{"formula": "monoclinic SrGa₂As₂", "sg": "#10", "xc": "r2SCAN+SOC", "remark": "The undoped crystal's own electrons and holes change the coefficient by 10 μV/K or more up to 10¹⁹ per cm³ at 900 K, and the second set's often at heavier doping and lower temperature too. Those values hang on the gap, and on giving electrons and holes the same relaxation time. r2SCAN usually makes a gap too narrow. HSE06 gives these bands a gap of 0.83 eV", "undoped carriers of each sign (300 K) [per cm³]": 4.7e+13, "undoped carriers of each sign (600 K) [per cm³]": 4.9e+16, "undoped carriers of each sign (900 K) [per cm³]": 8.2e+17}
{"formula": "cubic Pt₃In₇", "sg": "#229", "xc": "HSE06+SOC", "undoped carriers of each sign (300 K) [per cm³]": 2.1e+21, "undoped carriers of each sign (600 K) [per cm³]": 2.1e+21, "undoped carriers of each sign (900 K) [per cm³]": 2.1e+21}